{"compound": "Ba2 Bi2 Ca1", "space_group": "#36", "method": "r²SCAN+rVV10", "heat capacity at constant volume (50 K) [J/(mol K)]": 78.5, "heat capacity at constant volume (100 K) [J/(mol K)]": 107.0, "heat capacity at constant volume (200 K) [J/(mol K)]": 119.5, "heat capacity at constant volume (298 K) [J/(mol K)]": 122.5, "heat capacity at constant volume (600 K) [J/(mol K)]": 124.0, "heat capacity at constant volume (1000 K) [J/(mol K)]": 124.5}
{"compound": "Ag1 Au3 Y2 Zn4", "space_group": "#115", "method": "r²SCAN", "E above hull [meV atom⁻¹]": 45, "energy of cohesion [eV per atom]": 3.23, "DOS at E_F [per eV per atom]": 0.46, "γ_band [mJ/(mol K²)]": 10.8, "ρ [g/cm3]": 9.83, "E_form (SOC) [eV per atom]": -0.526}
{"compound": "amorphous tin-germanium-tellurium-selenium (14 at.% Sn, 23 at.% Ge, 32 at.% Te and 31 at.% Se)", "method": "r²SCAN+rVV10", "remark": "a learned potential made the glass", "phonon entropy at 300 K [k_B per atom]": 5.44, "ZPE [meV atom⁻¹]": 22.2}
{"compound": "Al3 Eu2 Ni2", "space_group": "#12", "method": "r²SCAN", "E above hull [meV atom⁻¹]": 41, "energy of cohesion [eV per atom]": 3.96, "DOS at E_F [per eV per atom]": 0.74, "γ_band [mJ/(mol K²)]": 12.25, "ρ [g/cm3]": 6.15}
{"compound": "Cu1 Hf1 K1 S3", "space_group": "#63", "method": "r²SCAN", "phonon entropy S_ph(50 K) [J/(mol K)]": 22.8, "phonon entropy S_ph(100 K) [J/(mol K)]": 67.8, "phonon entropy S_ph(200 K) [J/(mol K)]": 143.4, "phonon entropy S_ph(298 K) [J/(mol K)]": 196.8, "phonon entropy S_ph(600 K) [J/(mol K)]": 297.0, "phonon entropy S_ph(1000 K) [J/(mol K)]": 372.0}
{"compound": "Ba2 Li1 O6 Ru1", "space_group": "#225", "method": "PBEsol+DMFT", "Sommerfeld coefficient γ [mJ/(mol K²)]": 20.10}
{"compound": "Pt2 Ti1", "space_group": "#139", "system": "in the HfPt2 lattice", "method": "PBEsol+DMFT", "Sommerfeld coefficient γ [mJ/(mol K²)]": 5.724}
{"compound": "Ca1 Mg1 Pt1", "space_group": "#189", "method": "r²SCAN", "E above hull [meV atom⁻¹]": 10, "energy of cohesion [eV per atom]": 4.02, "DOS at E_F [per eV per atom]": 0.33, "γ_band [mJ/(mol K²)]": 2.37, "ρ [g/cm3]": 6.66, "E_form (SOC) [eV per atom]": -0.827}
{"compound": "C1 Mn1 Na3 O7 P1", "space_group": "#11", "method": "r²SCAN+U", "phonon entropy S_ph(50 K) [J/(mol K)]": 18, "phonon entropy S_ph(100 K) [J/(mol K)]": 73, "phonon entropy S_ph(200 K) [J/(mol K)]": 181, "phonon entropy S_ph(298 K) [J/(mol K)]": 264, "phonon entropy S_ph(600 K) [J/(mol K)]": 445, "phonon entropy S_ph(1000 K) [J/(mol K)]": 595}
{"compound": "GeP", "space_group": "R-3m", "method": "r²SCAN+rVV10", "phonon entropy S_ph(50 K) [J/(mol K)]": 6.2, "phonon entropy S_ph(100 K) [J/(mol K)]": 17.4, "phonon entropy S_ph(200 K) [J/(mol K)]": 38.6, "phonon entropy S_ph(298 K) [J/(mol K)]": 55.0, "phonon entropy S_ph(600 K) [J/(mol K)]": 87.4, "phonon entropy S_ph(1000 K) [J/(mol K)]": 112.4, "measured": "GeP (C2/m): standard entropy = 63 J/(mol K) (298.15 K)"}
{"compound": "TbRh2Si2", "space_group": "I4/mmm", "method": "r²SCAN", "E above hull [meV atom⁻¹]": 0.0, "DOS at E_F [per eV per atom]": 0.43, "γ_band [mJ/(mol K²)]": 5.10, "ρ [g/cm3]": 8.59}
{"compound": "Ni1 Pd3 Sb4 Sr2", "space_group": "#115", "method": "r²SCAN", "E above hull [meV atom⁻¹]": 26, "energy of cohesion [eV per atom]": 3.82, "DOS at E_F [per eV per atom]": 0.46, "γ_band [mJ/(mol K²)]": 10.9, "ρ [g/cm3]": 7.54, "E_form (SOC) [eV per atom]": -0.738}